Simulation summary

According to r2SCAN+U, Ca2MnO6Rh (No. 11) (temperature: 600 K) has a phonon frequency below which 50% of the heat is carried of 86 cm^-1 and a phonon frequency below which 90% of the heat is carried of 227 cm^-1.

According to DFT (r2SCAN), CuNi2Sc3 (No. 123) has an elastic stiffness C11 of 160 GPa, an elastic stiffness C12 of 89.8 GPa, an elastic stiffness C13 of 79.4 GPa, an elastic stiffness C33 of 167 GPa, an elastic stiffness C44 of 47.7 GPa and an elastic stiffness C66 of 49.1 GPa.